{"formula": "Sc2AsTe", "sg": "R3m", "xc": "r2SCAN meta-GGA", "bulk resistivity times mean free path along the axis where the product is largest [×10⁻¹⁶ Ω m²]": 72.9}
{"formula": "V4W3Mo4", "sg": "I4/mmm", "xc": "r2SCAN meta-GGA", "optical reflectivity R at 450 nm [%]": 57, "optical reflectivity R at 550 nm [%]": 57, "optical reflectivity R at 633 nm [%]": 59, "optical reflectivity R at 650 nm [%]": 60}
{"formula": "Pd₄AuGa", "sg": "#65", "xc": "r2SCAN meta-GGA", "bulk resistivity times mean free path along the axis where the product is largest [×10⁻¹⁶ Ω m²]": 22.0}
{"formula": "Cd2Sn2NAs3", "sg": "C2", "xc": "DFT (PBEsol)", "Voigt–Reuss–Hill shear modulus [GPa]": 24.80, "Hill-averaged Young's modulus [GPa]": 66.01, "Poisson's ratio (Voigt–Reuss–Hill average)": 0.331, "speed of sound (longitudinal, polycrystalline) [km s⁻¹]": 4.029, "isotropic aggregate VS [km s⁻¹]": 2.026, "Debye temperature derived from elastic moduli [K]": 234.2}
{"formula": "Ag₂MgSiSe₄", "sg": "#121", "xc": "r²SCAN and r²SCAN+rVV10", "highest polar LO phonon frequency [1/cm]": 437}
{"formula": "In₄Se₃S₂", "sg": "#12", "case": "for T = 300 K", "xc": "r²SCAN+rVV10", "remark": "metallic, and in good metals electrons carry most of the heat; the lattice part leaves out scattering by electrons, so may be too high", "a-axis κph within one 100 nm crystallite [W/(m·K)]": 0.99, "b-axis κph within one 100 nm crystallite [W/(m·K)]": 1.7, "lattice contribution to the thermal conductivity along c within one grain of size 100 nm [W/(m·K)]": 0.84}
{"formula": "Ag₂SbTe", "sg": "#38", "xc": "r2SCAN meta-GGA", "computed energy gap [eV]": 0.00}
{"formula": "In₂MnMgF₆", "sg": "#225", "xc": "HSE06 hybrid DFT", "wavenumber of the lowest-lying optical phonon at the Brillouin zone centre (negative if imaginary) [1/cm]": 28.75}
{"formula": "MgHf₂Au₃", "sg": "#123", "case": "under an applied pressure of 2.5 GPa", "xc": "PET-OMat-S (machine-learned potential)", "wavenumber of the lowest-lying optical phonon at the Brillouin zone centre (negative if imaginary) [1/cm]": 50.91}
{"formula": "Fe₃AlSn₂", "sg": "#191", "xc": "r2SCAN meta-GGA", "largest atom-resolved magnetic moment [μ_B]": 2.43, "magnetisation μ0M [T]": 0.00, "magnitude of the spin polarization at the Fermi level [%]": 0.00, "FM stabilisation energy against the most favourable competing order [meV per magnetic atom]": -12}
{"formula": "LaRu2Ge2", "sg": "I4/mmm", "xc": "r2SCAN meta-GGA", "formation energy per atom [eV per atom]": -0.74}
{"formula": "NaLaMgWO6", "sg": "C2/m", "xc": "r2SCAN meta-GGA", "pressure coefficient of the band gap dE_g/dP [meV/GPa]": 12.3, "computed dE_g/d ln V [eV]": -1.69, "computed volume deformation potential of the minimum direct band gap [eV]": -1.16, "bulk modulus [GPa]": 137}
{"formula": "Ca₂MgRu₂", "sg": "#71", "xc": "r2SCAN meta-GGA", "number of electrons in occupied 4d states per Ru atom": 7.9, "normalized first moment of the occupied Ru 4d projected density of states about EF [eV]": -1.87}
{"formula": "zinc-blende InP", "sg": "F-43m", "case": "Sb substituting for In, 1 in 16", "xc": "HSE06 hybrid DFT", "remark": "doubtful", "computed largest energy gap near the Fermi level [eV]": 0.650, "experiment": "undoped InP (zincblende, F-43m): band gap = 1.34 eV (298 K, direct)"}
{"formula": "Sc₃Ru₃As₂P", "sg": "#189", "xc": "HSE06 hybrid DFT", "computed energy gap [eV]": 0.00}
{"formula": "MnRhAu₂", "sg": "#119", "xc": "r2SCAN meta-GGA", "manganese electric field gradient (Vzz) [×10²¹ V/m²]": -1.19, "(Vxx − Vyy)/Vzz at the Mn site": 0.00, "magnitude of the Mn quadrupole coupling constant [MHz]": 9.52, "max. NQR freq. (Mn) [MHz]": 2.86}